Simulation summary

| Formula | Symmetry | Functional | Remark | Electronic specific-heat coefficient γ [mJ/(mol K²)] |
|---|---|---|---|---|
| tetragonal CaFeAuSi2 | I-4m2, #119 | PBEsol+DMFT | not the ground state | 21.245 |